Calculations on tetragonal La4Ru (space group I41/amd) (temperature: melting, phases: both) with ab initio molecular dynamics (r²SCAN, at a learned potential's melting point) yield an AIMD enthalpy change on melting of 55.5 kJ/mol, an AIMD relative volume change upon melting of -2.5 %, a melt density from ab initio molecular dynamics at the calculated melting temperature of 6.37 g/cm3, an AIMD mean atomic diffusivity in the liquid at the calculated T_m of 0.8 10⁻⁵ cm²/s, an electronic density of states at the Fermi energy, N(E_F), in the molten state at the predicted melting temperature (ab initio MD) of 1.2 per eV and atom and a solid-phase volume V_s at the calculated T_m (AIMD) of 35.10 Å³/atom.

Calculations on half-Heusler PrPdBi with ab initio molecular dynamics (r²SCAN, at a learned potential's melting point) yield an AIMD enthalpy change on melting of 107.4 kJ/mol, a solid-to-liquid volumetric change at the melting point of 3.9 %, a solid-phase volume V_s at the calculated T_m (AIMD) of 28.96 Å³/atom, a melt density from ab initio molecular dynamics at the calculated melting temperature of 8.39 g/cm3, an AIMD mean atomic diffusivity in the liquid at the calculated T_m of 2.5 10⁻⁵ cm²/s and an electronic density of states at the Fermi energy, N(E_F), in the molten state at the predicted melting temperature (ab initio MD) of 0.52 per eV and atom.

Calculations on orthorhombic NbNiGe (space group Pnma) with ab initio molecular dynamics (r²SCAN, at a learned potential's melting point) yield an AIMD enthalpy change on melting of 109.5 kJ/mol, a solid-to-liquid volumetric change at the melting point of 7.1 %, a solid-phase volume V_s at the calculated T_m (AIMD) of 15.04 Å³/atom, a melt density from ab initio molecular dynamics at the calculated melting temperature of 7.70 g/cm3, an AIMD mean atomic diffusivity in the liquid at the calculated T_m of 1.2 10⁻⁵ cm²/s and an electronic density of states at the Fermi energy, N(E_F), in the molten state at the predicted melting temperature (ab initio MD) of 0.74 per eV and atom.

With ab initio molecular dynamics (r²SCAN, at a learned potential's melting point), we obtain for hexagonal Zr5AlSn3 (space group P63/mcm) an AIMD enthalpy change on melting of 352.8 kJ/mol, a solid-to-liquid volumetric change at the melting point of 8.2 %, a solid-phase volume V_s at the calculated T_m (AIMD) of 23.14 Å³/atom, a melt density from ab initio molecular dynamics at the calculated melting temperature of 6.19 g/cm3 and an electronic density of states at the Fermi energy, N(E_F), in the molten state at the predicted melting temperature (ab initio MD) of 0.88 per eV and atom.

Calculations on Nb5Ge3 (space group I4/mcm) with ab initio molecular dynamics (r²SCAN, at a learned potential's melting point) yield an AIMD enthalpy change on melting of 359.2 kJ/mol, a solid-to-liquid volumetric change at the melting point of 8.1 %, a solid-phase volume V_s at the calculated T_m (AIMD) of 17.95 Å³/atom, a melt density from ab initio molecular dynamics at the calculated melting temperature of 7.30 g/cm3, an AIMD mean atomic diffusivity in the liquid at the calculated T_m of 2.3 10⁻⁵ cm²/s and an electronic density of states at the Fermi energy, N(E_F), in the molten state at the predicted melting temperature (ab initio MD) of 0.78 per eV and atom.

Calculations on cubic La4Ge3 (space group I-43d) with ab initio molecular dynamics (r²SCAN+rVV10, at a learned potential's melting point) yield an AIMD enthalpy change on melting of 205.8 kJ/mol, a solid-to-liquid volumetric change at the melting point of 2.9 %, a solid-phase volume V_s at the calculated T_m (AIMD) of 31.38 Å³/atom, a melt density from ab initio molecular dynamics at the calculated melting temperature of 5.68 g/cm3, an AIMD mean atomic diffusivity in the liquid at the calculated T_m of 2.9 10⁻⁵ cm²/s and an electronic density of states at the Fermi energy, N(E_F), in the molten state at the predicted melting temperature (ab initio MD) of 0.84 per eV and atom.

Calculations on hexagonal ScPdSn (space group P-62c) with ab initio molecular dynamics (r²SCAN, at a learned potential's melting point) yield an AIMD enthalpy change on melting of 75.6 kJ/mol, a solid-to-liquid volumetric change at the melting point of 7.9 %, a solid-phase volume V_s at the calculated T_m (AIMD) of 20.71 Å³/atom, a melt density from ab initio molecular dynamics at the calculated melting temperature of 6.69 g/cm3, an AIMD mean atomic diffusivity in the liquid at the calculated T_m of 1.5 10⁻⁵ cm²/s and an electronic density of states at the Fermi energy, N(E_F), in the molten state at the predicted melting temperature (ab initio MD) of 0.58 per eV and atom.

Calculations on orthorhombic ScNiAl2 (space group Cmcm) with ab initio molecular dynamics (r²SCAN, at a learned potential's melting point) yield an AIMD enthalpy change on melting of 115.2 kJ/mol, a solid-to-liquid volumetric change at the melting point of 5.4 %, a solid-phase volume V_s at the calculated T_m (AIMD) of 16.81 Å³/atom, a melt density from ab initio molecular dynamics at the calculated melting temperature of 3.69 g/cm3, an AIMD mean atomic diffusivity in the liquid at the calculated T_m of 1.9 10⁻⁵ cm²/s and an electronic density of states at the Fermi energy, N(E_F), in the molten state at the predicted melting temperature (ab initio MD) of 0.57 per eV and atom.